First-principles data

Formula & Space group & Functional & Permittivity at 633 nm (ε1) & Permittivity at 633 nm (ε2) \\
\hline
Sc2Rh3Zn & P-3m1 & r²SCAN & -3.4 & 16 \\
Y$_6$MgAl$_5$ & Cmmm & r²SCAN & -2.3 & 30 \\
CaLaPd$_2$Al$_4$ & Amm2 & r²SCAN & -0.38 & 17 \\
IrZn$_2$Ga & P6$_3$/mmc & r²SCAN & 1.6 & 12 \\
SrInBi$_4$ & Cmcm & r²SCAN+rVV10 & -16 & 19 \\
ZnIn$_2$Ga & P4/mmm & r²SCAN & -48 & 15 \\
Mg$_3$Pt$_2$Zn$_2$ & C2/m & r²SCAN & -13 & 6.1 \\
ScNi$_2$In$_2$ & P4/nmm & r²SCAN & -2.4 & 20 \\
ScCu$_4$Sn & F$\bar{4}$3m & r²SCAN & -21 & 31 \\
Rh2FeAl & P4/mmm & r²SCAN & 6.3 & 30 \\
HfTaCAs & P$\bar{3}$m1 & r²SCAN & -0.35 & 19 \\
CaY$_5$Ag$_4$ & P4/mmm & r²SCAN & -5.6 & 7.1 \\
Ta4InAlC2 & P-6m2 & r²SCAN & 2.4 & 13 \\
NdVGe$_3$ & P6$_3$/mmc & r²SCAN & 20 & 31 \\
Pt$_3$Ga$_2$Ge & P2$_1$/m & r²SCAN & -0.89 & 22 \\
Ba$_3$MgGa & Cmcm & r²SCAN+rVV10 & -4.7 & 12 \\
Mn$_2$FeSi & F$\bar{4}$3m & r²SCAN & 16 & 23 \\
ErPt$_2$Si$_2$ & I4/mmm & r²SCAN & -3.5 & 12 \\
AgCu2GeSe4 & I-42m & r²SCAN & 5.9 & 4.7 \\
W$_3$Pt$_{11}$ & Amm2 & r²SCAN & 7.9 & 38 \\
LaMgNi$_2$ & P6$_3$/mmc & r²SCAN & -3.3 & 21 \\
Cu2GeSeS2 & Imm2 & r²SCAN & 8.5 & 6.6 \\
Zr3AlN & Cmcm & r²SCAN & 3.5 & 19 \\
PdCuP & F$\bar{4}$3m & r²SCAN & -7.8 & 1.6 \\
NbPd2Pt5 & I4/mmm & r²SCAN & -11 & 32 \\
V$_2$CrRh & P4/mmm & r²SCAN & 3.5 & 31 \\
La$_4$AuIn$_{12}$ & Im$\bar{3}$m & r²SCAN & -16 & 21 \\
Pt$_3$Ge & I4/mcm & r²SCAN & 6.5 & 32 \\
SrIrGa$_4$ & Cmcm & r²SCAN & -9.6 & 20 \\
Ti2NiP2 & P63/mmc & r²SCAN & 1.0 & 16 \\
ScMgRhIr & F$\bar{4}$3m & r²SCAN & -6.2 & 15 \\
TiTa$_3$C$_2$As$_2$ & P3m1 & r²SCAN & 0.67 & 23 \\